Computed values

r2SCAN+rVV10 gives monoclinic LaGaSe2 [Pm] an energy above hull of 28 meV/atom, a cohesive energy of 4.78 eV/atom and a density of 6.19 g/cm³. LDA predicts that tetragonal RhCu2In [P4/mmm] has a lowest optical phonon at the zone centre (negative if imaginary) of 128.7 cm⁻¹. r²SCAN gives tetragonal ThOs2Si2 [I4/mmm] a resistivity at 300 K of 23.0 μΩ cm. r²SCAN predicts that tetragonal NaAg2US4 [I-4m2] has a states at Fermi level with spin-orbit coupling of 0.13 per eV per atom. r2SCAN+rVV10 gives K2HgO2 (001) with a RbH (100) overlayer, lattice match 2 a work of separation of 0.185 J/m², a shortest distance across of 2.92 Å and an interface dipole of 0.303 eV. PBE+D3 gives Pd3Si [Pnma] a volume of 14.3 Å³/atom. r2SCAN+rVV10 predicts that Y2ScZn6Al6 [Fmmm] (+1.2% uniaxial strain along [001]) has a density of states within about 0.4 eV of the Fermi level of 0.266 states/eV per atom, an energy relative to the unstrained cell of 1.167 meV/atom and a uniaxial stress, positive in tension of 1.580 GPa. r²SCAN predicts that rhombohedral Mg3Sn(CO3)4 [R32] has an electrons per atom (filled shells, O 2p) of 4.9 and a band centre from the valence band top (filled shells, O 2p) of -4.24 eV. r²SCAN predicts that tetragonal NiIr4ZnGa2 [P4/mmm] has a reflectance (450 nm) of 53 %, a reflectance (550 nm) of 54 %, a reflectance (633 nm) of 55 % and a reflectance (650 nm) of 54 %. r²SCAN gives tetragonal Ca2NbPt4Ge3 [P-4m2] a field gradient Vzz (Ca) of -0.86 ×10²¹ V/m², a field gradient's asymmetry (Ca) of 0.01, a quadrupole coupling size (Ca) of 0.845 MHz, a highest NQR line (Ca) of 0.181 MHz and a field gradient's asymmetry (Nb) of 0.00. SevenNet-l3i5 (machine-learned potential) predicts that cubic BaSrTiSnO6 [F-43m] (remark: doubtful: the cell and its end members may not have kept one structure) has an energy of mixing from Ba2TiSnO6 and Sr2TiSnO6 in the Fm-3m structure of 5.082 meV/atom. r²SCAN gives tetragonal Sr2Pd3AgSb4 [P-4m2] a states at the Fermi level of 0.38 per eV per atom. r²SCAN gives orthorhombic Hf2N2S [Immm] a distance to the next valence band of 0.40 eV. r²SCAN gives tetragonal Ni3CdZn2Al12 [P4/mmm] (spin-orbit: if heavy) a resistivity at 300 K of a square wire 8 nm wide in r2SCAN, with any correction for spin-orbit coupling of 16.6 μΩ cm. HSE06 predicts that trigonal Mg2Ga2Se2S3 [P-3m1] has an electronic permittivity of 5.47, a refractive index of 2.34, a birefringence of 0.097, a reflectance below the gap of 0.161 and an electronic polarisability of 27.4 Å³ per formula unit. r2SCAN+rVV10 gives C14H14Cl2Sn [C2/c] an electron effective mass of 3.10 m_e. r²SCAN gives monoclinic YCrOSe2 [C2/m] a shear modulus of 54.0 GPa, a Young's modulus of 137 GPa, a Poisson ratio of 0.27, a density of 5.94 g/cm³, a hydrostatic bulk modulus of 100 GPa and a universal anisotropy index of 0.37. r2SCAN+rVV10 predicts that Fm-3m YB12(111) on R-3 Te4O9(0001) (remark: this method failed a lab check: work of separation) has a work of separation of 2.39 J/m². vdW-DF2 gives monoclinic Cr2ZrS4 [C2/m] (ferromagnetic (010) sheets with alternating magnetization) a density of states within about 0.4 eV of the Fermi level of 0.649 states/eV per atom and a largest spin moment on one atom of 2.918 μB. r²SCAN gives tetragonal SrAu2GaSn [P4/nmm] a states at Fermi level with spin-orbit coupling of 0.41 per eV per atom. r2SCAN+rVV10 gives amorphous Hf67Zr33 oxynitride with 14% N (remark: a learned potential made the glass) a density of 8.31 g/cm³. r²SCAN predicts that tetragonal Ta6VOs [I4/mmm] has an interband ε2 (0.5 eV) of 75, an interband ε2 (0.75 eV) of 52, an interband ε2 (1 eV) of 29, an interband ε2 (1.25 eV) of 28, an interband ε2 (1.5 eV) of 26 and an interband ε2 (2 eV) of 20. r²SCAN gives cubic Si3N4 (+3% biaxial strain in (111), no Poisson relaxation) a lowest optical phonon at the zone centre (negative if imaginary) of 294.5 cm⁻¹. r²SCAN gives orthorhombic Cd4HgS4Te [Imm2] (remark: without LO-TO splitting) a highest zone-center phonon of 273 cm-1.